First-principles data

* AsCd₂P₃Si₂ (C2): hybrid DFT (HSE06) computed Eg^dir 1.88 eV, bandgap calculated with spin–orbit coupling (SOC) 1.87 eV